First-principles data

Cd4SeS3 [Pmn21] | DD-r2SCANH with spin-orbit coupling | bandgap difference (lowest direct − fundamental, DD-r2SCANH) 0.00 eV